DFT results

* C6H16CdN2O11 (#15): r²SCAN+SOC valence-band spin splitting 0.00 meV, valence-band linear Rashba/Dresselhaus spin-splitting coefficient 0.00 eV Å, spin-orbit-induced spin splitting in the conduction band 0.00 meV, coefficient α of the linear-in-k spin splitting in the conduction band 0.00 eV Å
* PtCu4Zn3 (#51): r²SCAN width of the energy range where the principal components of Re ε differ in sign 0.00 eV, average interband ε₂ between 800 and 2500 nm 48